First-principles data

According to r²SCAN, Mg5InGa2 in Imm2 has a second-order elastic constant C11 of 77.9 GPa, a second-order elastic constant C12 of 49.5 GPa, a second-order elastic constant C13 of 22.6 GPa, a second-order elastic constant C22 of 48.7 GPa, a second-order elastic constant C23 of 47.8 GPa and a second-order elastic constant C33 of 67.0 GPa.
At the r2SCAN+rVV10 level, a-Si0.51Ca0.49O0.77N0.49 (remark: a learned potential made the glass; this method failed its lab check; its conductivities tend to be low) shows a vibrational thermal conductivity at 100 K in the Allen–Feldman model of 0.474 W/m·K, a vibrational thermal conductivity at 150 K in the Allen–Feldman model of 0.656 W/m·K, a vibrational thermal conductivity at 200 K in the Allen–Feldman model of 0.775 W/m·K, a vibrational thermal conductivity at 250 K in the Allen–Feldman model of 0.856 W/m·K, a vibrational thermal conductivity at 400 K in the Allen–Feldman model of 0.989 W/m·K and a vibrational thermal conductivity at 500 K in the Allen–Feldman model of 1.03 W/m·K.
At the r²SCAN level, cubic VCoIrGa in F-43m, No. 216 shows a d(log moment)/d(log volume) of 0.24 and a bulk modulus B of 229 GPa.
According to PBEsol, P2-sodium cobalt oxide in P63/mmc, No. 194 has a hole conductivity effective mass (directional harmonic mean) of 4.424 m0.
At the PBEsol level, Mn2CoAl in F-43m (remark: doubtful) shows a cell volume per atom of 11.2 A^3/atom.
According to r²SCAN, cubic Zr3InB in Pm-3m, No. 221 has a second-order elastic constant C11 of 265 GPa, a second-order elastic constant C12 of 46.6 GPa and a second-order elastic constant C44 of 71.5 GPa.
According to r2SCAN+rVV10 shifted to the HSE06 gap, triclinic CH4O7P2Pu in P-1, No. 2 has a refractive index at 589 nm in a direction 47° from the b axis of 1.76, a 589 nm refractive index for polarization 10° off the c-axis of 1.80 and a refractive index at 589 nm for light polarized at 40° to a of 1.84.
According to r²SCAN, tetragonal Ba2ScPd7P3 in I-4m2, No. 119 has a Ba 5d projected DOS at the Fermi level (states/eV per Ba atom) of 0.24, a Sc 3d projected DOS at the Fermi level (states/eV per Sc atom) of 0.24, a Pd 4d projected DOS at the Fermi level (states/eV per Pd atom) of 0.26 and a P 3p projected DOS at the Fermi level (states/eV per P atom) of 0.51.